Simulation summary

* AlCu5 in Cmmm: r2SCAN CIELAB lightness L* 86, CIELAB a* 6, CIELAB yellow-blue coordinate b* 26, CIELAB chroma C* 26
* Al3Cu2IrZrHf2 in Amm2: r2SCAN CIELAB lightness L* 76, CIELAB a* 1, CIELAB yellow-blue coordinate b* 4, CIELAB chroma C* 4
* SrCa3Pt2 in Pmc21: r2SCAN CIELAB lightness L* 81, CIELAB a* -6, CIELAB yellow-blue coordinate b* 26, CIELAB chroma C* 26
* NbRh4Ga5 in P4/mmm: r2SCAN CIELAB lightness L* 76, CIELAB a* 0.00, CIELAB yellow-blue coordinate b* 3, CIELAB chroma C* 3
* Au3CaBa in Cmcm: r2SCAN CIELAB lightness L* 74, CIELAB a* 2, CIELAB yellow-blue coordinate b* 6, CIELAB chroma C* 7
* NiFe2Ti in P4/mmm: r2SCAN CIELAB lightness L* 82, CIELAB a* -2, CIELAB yellow-blue coordinate b* 3, CIELAB chroma C* 4
* ordered Ba0.5Sr0.5RhSn in P4mm: r2SCAN CIELAB lightness L* 72, CIELAB a* 8, CIELAB yellow-blue coordinate b* 0.00, CIELAB chroma C* 8
* Zn6AuCu5 in Cmmm: r2SCAN CIELAB lightness L* 83, CIELAB a* 6, CIELAB yellow-blue coordinate b* 5, CIELAB chroma C* 8
* ordered RuSn0.5Ge0.5 in P4/mmm: r2SCAN CIELAB lightness L* 78, CIELAB a* -6, CIELAB yellow-blue coordinate b* 3, CIELAB chroma C* 7
* InZr2N in Cmcm: r2SCAN CIELAB lightness L* 76, CIELAB a* -1, CIELAB yellow-blue coordinate b* -1, CIELAB chroma C* 1
* MnW2B2 in P4/mbm: r2SCAN CIELAB lightness L* 78, CIELAB a* 1, CIELAB yellow-blue coordinate b* 4, CIELAB chroma C* 4
* Zr3InN in R-3c: r2SCAN CIELAB lightness L* 76, CIELAB a* -6, CIELAB yellow-blue coordinate b* -3, CIELAB chroma C* 6
* GaZnIrNi in F-43m: r2SCAN CIELAB lightness L* 78, CIELAB a* 0.00, CIELAB yellow-blue coordinate b* 4, CIELAB chroma C* 4
* Nb2HfC2 in Immm: r2SCAN CIELAB lightness L* 73, CIELAB a* 1, CIELAB yellow-blue coordinate b* 1, CIELAB chroma C* 2
* SnPdRh in Pnma: r2SCAN CIELAB lightness L* 78, CIELAB a* -2, CIELAB yellow-blue coordinate b* 6, CIELAB chroma C* 7
* Zn2MgCa2 in C2/c: r2SCAN CIELAB lightness L* 92, CIELAB a* -2, CIELAB yellow-blue coordinate b* 6, CIELAB chroma C* 6